Compound  Space group  Theory  Share of polar phonons in the pure crystal's scattering of electrons at 900 K [%]  Ratio of the best axis's peak power factor with electrons at 900 K by AMSET to the worst axis's at that doping  Peak power factor with electrons at 900 K by AMSET along the best axis [μW/(cm K²)]  Conductivity with 10¹⁹ electrons per cm³ at 900 K by AMSET [S/cm]  Mobility with 10¹⁹ electrons per cm³ at 900 K by AMSET [cm²/(V s)]
PoSr  Fm3̄m, No. 225  AMSET without the carriers' screening of phonons (r2SCAN's bands fitted to HSE06's, with spin-orbit coupling)  97  1.0  16.1  22  14